First-principles data

Be3V2O8 [R3]
functional: r2SCAN
magnetic moment: 0.00 μB per formula unit

PtGaAl [F-43m]
functional: r2SCAN
total spin moment: 0.00 μB per formula unit

Zr2Fe3Al intermetallic [P6_3/mmc]
functional: r2SCAN+rVV10
total spin moment: 0.00 μB per formula unit

NaLuPt6Au2B2 [P6/mmm]
functional: r2SCAN
total magnetic moment per formula unit: 0.00 μB

Sr3PuO6 (strontium plutonium oxide) [R-3]
functional: r2SCAN
remark: the magnetic order is undecided
total magnetic moment per formula unit: 2.0 μB

YCo12B6 [R-3m]
functional: PBE
net magnetic moment: 7.01 μB per formula unit

Hf2PbC MAX phase
functional: r2SCAN
magnetic moment: 0.00 μB/formula unit

CaYMn2O6 (calcium yttrium manganese oxide) [P2_1/m]
functional: r2SCAN+U
magnetic moment per formula unit: 7.0 μB

FePd3Ni4 [Immm]
functional: MS-B86bl
remark: another spin order may be lower
total magnetic moment per formula unit: 7.44 μB

LiUO2(PO4)·4H2O [P4/n]
functional: r2SCAN+rVV10
magnetic moment per formula unit: 0.00 μB

LTT Pr2NiO4
functional: r2SCAN+U
remark: 4f moments left out
total magnetic moment per formula unit: 0.00 μB

Mn2VAl intermetallic [Fm-3m]
functional: r2SCAN
magnetic moment: 4.18 μB/formula unit

MgNiO2 [Fd-3m]
functional: PBE
total magnetic moment per formula unit: 2.0 μB

CoPtAl2 [P21]
functional: LDA
total spin moment: 0.00 μB/formula unit

SrNi4Si (strontium nickel silicide) [Cmcm]
functional: r2SCAN
net magnetic moment: 0.00 μB/formula unit

CrCoB3 [Cmcm]
functional: r2SCAN
magnetic moment per formula unit: 0.00 μB

Y4In3 [R-3]
functional: r2SCAN
net magnetic moment: 0.00 μB per formula unit

Mg4FeGaO7 [P63/mmc]
functional: r2SCAN
remark: another spin order may be lower
total spin moment: 5.00 μB per formula unit

Cr2TeO6 [P4_2/mnm]
functional: r2SCAN
magnetic moment: 0.00 μB/formula unit

Be4CrF11 (beryllium chromium fluoride) [Pmna]
functional: r2SCAN+U+rVV10
remark: the magnetic order is undecided
total magnetic moment: 3.00 μB per formula unit

Li2Fe2TeSe3 [C2]
functional: r2SCAN
total spin moment: 0.00 μB/formula unit

TiO2 (titanium oxide) [Pmmn]
functional: HSE06
total magnetization: 0.00 μB per formula unit

Rb3Ag2HAs4O14 [P-1]
functional: r2SCAN
magnetic moment: 0.00 μB per formula unit

NiAu4S3 (nickel gold sulfide) [Pm]
functional: r2SCAN+rVV10
remark: the magnetic order is undecided
total magnetization per formula unit: 0.28 Bohr magnetons